When Fe13Ge3 (Pm-3m) is calculated with r²SCAN, the Fe phonon band center is 210 cm-1 and the Ge phonon band center is 161 cm-1.